First-principles data

r2SCAN+U predicts that Cu₈Bi₂₂YGdO₄₈ [P1] (remark: the magnetic order is undecided) has a net magnetic moment of 7.00 μB per formula unit.
DFT (r2SCAN) predicts that La₃Sb₂Te₄ [Pmmn] has a net magnetic moment of 0.00 μB per formula unit.
DFT (r2SCAN) predicts that InLaS₃ [Pnma] has a net magnetic moment of 0.00 μB per formula unit.
HISS predicts that CuZnSr₂O₄ [Amm2] (remark: another spin order may be lower) has a net magnetic moment of 1.00 μB per formula unit.
DFT (PBE) gives AlCo₄Sc₃ [I4/mmm] a net magnetic moment of 0.00 μB per formula unit.
DFT (r2SCAN) gives InPd₂Np₂ [P4/mbm] a net magnetic moment of 0.00 μB per formula unit.
r2SCAN+rVV10 gives Ba₃O₂Te [Cmcm] a net magnetic moment of 0.00 μB per formula unit.
r2SCAN+rVV10 predicts that AcGaF6 [R-3] has a net magnetic moment of 0.00 μB per formula unit.
DFT (r2SCAN) gives SnRu₃Mn₂ [P3̄m1] a net magnetic moment of 0.00 μB per formula unit.
optPBE-vdW predicts that Mn2W7 [P-3m1] (remark: another spin order may be lower) has a net magnetic moment of 2.51 μB per formula unit.
r2SCAN+rVV10 predicts that Au₃Rb₂ [Immm] has a net magnetic moment of 0.00 μB per formula unit.
r2SCAN+rVV10 gives InLuRb₂F₆ [Fm3̄m] a net magnetic moment of 0.00 μB per formula unit.
r2SCANh gives ScLaS₃ [Pnma] a net magnetic moment of 0.00 μB per formula unit.
r2SCAN+rVV10 gives TaKS₃ [Cmc2₁] a net magnetic moment of 0.00 μB per formula unit.
hybrid DFT (HSE06) gives Sn₂Cr [Fddd] (remark: not the ground state) a net magnetic moment of 3.65 μB per formula unit.
DFT (r2SCAN) gives Ba4ZrRu3O12 [R-3m] a net magnetic moment of 0.00 μB per formula unit.